Calculated properties

1. W₃B₂ (P4/mbm): r2SCAN volume of the unit cell 114.8 Å³, number of atoms in the cell 10, volume per atom 11.48 Å³
2. CsIr₂P₂ (I4/mmm): r2SCAN volume of the unit cell 224.8 Å³, number of formula units Z 2, volume per atom 22.48 Å³
3. SrSbNO2 (Ima2): PET-OMAD-S (machine-learned potential) volume of the unit cell (Z = 4) 264.1 Å³, volume per atom 13.21 Å³
4. Pt₅Cu₄Sb (P1̄): r2SCAN volume of the unit cell (10 atoms) 143.3 Å³
5. Pt4Cu3AgAs8 (P-3m1): r2SCAN volume of the unit cell 282.8 Å³, number of formula units Z 1, volume per atom 17.68 Å³
6. Mg₆ZnO₇ (R3̄m): SevenNet-0 (machine-learned potential) volume of the unit cell (hexagonal axes, 42 atoms) 408.2 Å³, volume per atom 9.720 Å³
7. pseudo-hollandite TlCr₅Se₈: MS2 volume of the unit cell (Z = 2) 588.3 Å³
8. BaLa5Te8 (I-4): HSE06 volume of the unit cell 928.6 Å³, number of atoms in the cell 28, volume per atom 33.16 Å³